Computed values

r2SCAN+rVV10 run on barium aluminum phosphide Ba3Al2P4 [Pnma, #62] finished: stiffness coefficient c44 = 26.4 GPa, stiffness coefficient c55 = 30.8 GPa, stiffness coefficient c66 = 23.0 GPa
r2SCAN run on TaPtSi [Pnma] finished: stiffness coefficient c44 = 86.4 GPa, stiffness coefficient c55 = 88.9 GPa, stiffness coefficient c66 = 83.6 GPa
r2SCAN run on Sc2Al3 intermetallic [Fdd2, #43] finished: stiffness coefficient c11 = 176 GPa, stiffness coefficient c12 = 43.6 GPa, stiffness coefficient c13 = 38.9 GPa, stiffness coefficient c22 = 144 GPa, stiffness coefficient c23 = 51.9 GPa, stiffness coefficient c33 = 157 GPa
r2SCAN+rVV10 run on ytterbium indium selenide YbIn2Se4 [Cccm, #66] finished: stiffness coefficient c44 = 9.8 GPa, stiffness coefficient c55 = 18.1 GPa, stiffness coefficient c66 = 14.8 GPa
r2SCAN run on copper platinum oxide Cu3PtO6 [R3, #146] finished: stiffness coefficient c11 = 307 GPa, stiffness coefficient c12 = 172 GPa, stiffness coefficient c13 = 153 GPa, stiffness coefficient c33 = 270 GPa, stiffness coefficient c44 = 69.1 GPa, stiffness coefficient c14 = 3.3 GPa
r2SCAN run on sodium thallium oxide Na3TlO2 [Pnma, #62] finished: stiffness coefficient c44 = 28.5 GPa, stiffness coefficient c55 = 30.3 GPa, stiffness coefficient c66 = 29.8 GPa
r2SCAN+U run on double perovskite Bi2MnNiO6 [P2_1/c, #14] finished: stiffness coefficient c46 = -0.6 GPa
r2SCAN run on Ag2Ga2GeO6 [C2/m, #12] finished: stiffness coefficient c11 = 256 GPa, stiffness coefficient c12 = 88.9 GPa, stiffness coefficient c13 = 37.6 GPa, stiffness coefficient c22 = 258 GPa, stiffness coefficient c23 = 48.2 GPa, stiffness coefficient c33 = 290 GPa
r2SCAN run on Sr2Pd4Zn5 intermetallic [Fmmm, #69] finished: stiffness coefficient c44 = 34.9 GPa, stiffness coefficient c55 = 48.5 GPa, stiffness coefficient c66 = 33.8 GPa
r2SCAN run on Zr4Rh5Ir [C2/m] finished: stiffness coefficient c11 = 283 GPa, stiffness coefficient c12 = 151 GPa, stiffness coefficient c13 = 140 GPa, stiffness coefficient c22 = 274 GPa, stiffness coefficient c23 = 176 GPa, stiffness coefficient c33 = 296 GPa
r2SCAN run on Y3Mg3AgAu2 intermetallic [P-62m, #189] finished: stiffness coefficient c11 = 99.7 GPa, stiffness coefficient c12 = 51.9 GPa, stiffness coefficient c13 = 63.5 GPa, stiffness coefficient c33 = 90.4 GPa, stiffness coefficient c44 = 39.6 GPa
r2SCAN run on Mg4In2Ga3 intermetallic [C2/m, #12] finished: stiffness coefficient c11 = 82.7 GPa, stiffness coefficient c12 = 36.2 GPa, stiffness coefficient c13 = 43.5 GPa, stiffness coefficient c22 = 63.0 GPa, stiffness coefficient c23 = 47.1 GPa, stiffness coefficient c33 = 56.6 GPa